Simulation summary

* orthorhombic Al₂Ca₃Si₂ (Immm): HSE06 + spin-orbit coupling intrinsic carrier density at room temperature 2.9e+21 cm^-3, intrinsic carrier density at 600 K 2.9e+21 cm^-3, intrinsic carrier density at 900 K 2.9e+21 cm^-3
* tetragonal BiCa₄SbS (I4mm): HSE06 + spin-orbit coupling intrinsic carrier density at 600 K 8.4e+14 cm^-3, intrinsic carrier density at 900 K 5.5e+16 cm^-3
* monoclinic Sn₅CaSe₆ (C2/m): HSE06 + spin-orbit coupling intrinsic carrier density at room temperature 2.6e+15 cm^-3, intrinsic carrier density at 600 K 3.8e+17 cm^-3, intrinsic carrier density at 900 K 3.4e+18 cm^-3
* half-Heusler BiPdSc (F4̄3m): r2SCAN + spin-orbit coupling (remark: The undoped crystal's own electrons and holes change the coefficient by 10 μV/K or more up to 10¹⁹ per cm³ at 300 K, up to 10²⁰ at 600 K and up to 10²⁰ at 900 K, and the second set's often at heavier doping and lower temperature too. Those values hang on the gap, and on giving electrons and holes the same relaxation time. HSE06 gives these bands a gap of 0.24 eV) intrinsic carrier density at room temperature 1.8e+18 cm^-3, intrinsic carrier density at 600 K 2.3e+19 cm^-3, intrinsic carrier density at 900 K 6.8e+19 cm^-3
* tetragonal AgHoTe₂ (P4̄2₁m): HSE06 hybrid DFT intrinsic carrier density at 900 K 9e+15 cm^-3
* tetragonal Bi₂Ba₅OSe (P4/mmm): r2SCAN + spin-orbit coupling (remark: The undoped crystal's own electrons and holes change the coefficient by 10 μV/K or more up to 10¹⁸ per cm³ at 600 K and up to 10¹⁹ at 900 K, and the second set's often at heavier doping and lower temperature too. Those values hang on the gap, and on giving electrons and holes the same relaxation time. r2SCAN usually makes a gap too narrow. HSE06 gives these bands a gap of 0.44 eV) intrinsic carrier density at room temperature 1.4e+16 cm^-3, intrinsic carrier density at 600 K 7.7e+17 cm^-3, intrinsic carrier density at 900 K 4.3e+18 cm^-3
* hexagonal NbBaO₃ (P6₃/mmc): r2SCAN + spin-orbit coupling (remark: The undoped crystal's own electrons and holes change the coefficient by 10 μV/K or more up to 10¹⁹ per cm³ at 300 K, up to 10²⁰ at 600 K and up to 10²⁰ at 900 K, and the second set's often at heavier doping and lower temperature too. Those values hang on the gap, and on giving electrons and holes the same relaxation time. r2SCAN usually makes a gap too narrow. HSE06 gives these bands a gap of 0.84 eV) intrinsic carrier density at room temperature 8.3e+18 cm^-3, intrinsic carrier density at 600 K 5.6e+19 cm^-3, intrinsic carrier density at 900 K 1.5e+20 cm^-3
* Ag2HgGeTe2Se2 (Fmm2): r2SCAN + spin-orbit coupling (remark: The undoped crystal's own electrons and holes change the coefficient by 10 μV/K or more up to 10¹⁹ per cm³ at 300 K, up to 10²⁰ at 600 K and up to 10²⁰ at 900 K, and the second set's often at heavier doping and lower temperature too. Those values, of which some even have their sign reversed, hang on the overlap, and on giving electrons and holes the same relaxation time. r2SCAN can close a real gap. HSE06 gives these bands a gap of 0.20 eV) intrinsic carrier density at room temperature 3.2e+18 cm^-3, intrinsic carrier density at 600 K 1.5e+19 cm^-3, intrinsic carrier density at 900 K 4e+19 cm^-3
* HfNI (R-3m): HSE06 + spin-orbit coupling intrinsic carrier density at 900 K 3.5e+16 cm^-3
* monoclinic GaSrBaGeN (P2₁/m): r2SCAN + spin-orbit coupling (remark: The undoped crystal's own electrons and holes change the coefficient by 10 μV/K or more up to 10¹⁹ per cm³ at 300 K, up to 10²⁰ at 600 K and up to 10²⁰ at 900 K, and the second set's often at heavier doping and lower temperature too. Those values hang on the gap, and on giving electrons and holes the same relaxation time. r2SCAN usually makes a gap too narrow. HSE06 gives these bands a gap of 0.37 eV) intrinsic carrier density at room temperature 2.7e+18 cm^-3, intrinsic carrier density at 600 K 2.1e+19 cm^-3, intrinsic carrier density at 900 K 5.3e+19 cm^-3
* 6R-PbI2 (R-3m): r2SCAN + spin-orbit coupling intrinsic carrier density at 900 K 1.7e+15 cm^-3
* AgIn3Se5 (P1): r2SCAN + spin-orbit coupling (remark: The undoped crystal's own electrons and holes change the coefficient by 10 μV/K or more up to 10¹⁸ per cm³ at 900 K, and the second set's often at heavier doping and lower temperature too. Those values hang on the gap, and on giving electrons and holes the same relaxation time. r2SCAN usually makes a gap too narrow. HSE06 gives these bands a gap of 1.28 eV) intrinsic carrier density at 600 K 4.3e+15 cm^-3, intrinsic carrier density at 900 K 1.6e+17 cm^-3